BiPtY (space group #216) was studied in GGA-PBE, where its volume of the conventional unit cell equals 309.2 Å³, its number of atoms in the cell equals 12 and its volume per atom equals 25.76 Å³. WMoS2Se2 (space group #156) was studied in PBE+D3(BJ), where its unit cell volume equals 110.9 Å³ and its number of formula units Z equals 1. Within r²SCAN, Pt3Ir3Ta2B2 (space group #99) is found to have a volume of the conventional unit cell (Z = 1) of 148.4 Å³ and a volume per atom of 14.84 Å³. CdHgTe2 (space group #8) was studied in r2SCAN+rVV10, where its cell volume V equals 555.0 Å³ and its number of formula units Z equals 4.